DFT results

r2SCAN+rVV10 predicts that tetragonal NbO$_{10}$V$_3$ [P$\bar{4}$m2] has a depth of the self-trapped electron's level of 0.84 eV, an electron self-trapping energy of 0.23 eV and a self-trapping energy of an electron on a metal or metalloid of 0.23 eV.